First-principles data

Compound	Space group	Method	Calculated band gap [eV]
orthorhombic TiNiSi	#62	r²SCAN	0.0